mBEEF predicts that CaLaAg2 (Fm-3m) has a conventional cell volume of 427.4 Å³ and a number of formula units Z of 4.